r2SCAN+U+rVV10 shifted to the HSE06 gap run on AgFeCl3 [C2/m] finished: optical absorption edge at 1 μm⁻¹ (direct transitions only) = 3.78 eV, calculated onset–gap separation (E_onset − E_gap) = 0.30 eV, optical absorption edge at 10 μm⁻¹ (direct transitions only) = 4.11 eV, absorption coefficient at 589 nm from direct transitions = 0.00 per μm, ideal solar cell efficiency η (thickness L = 0.5 μm, direct absorption) = 0.7 %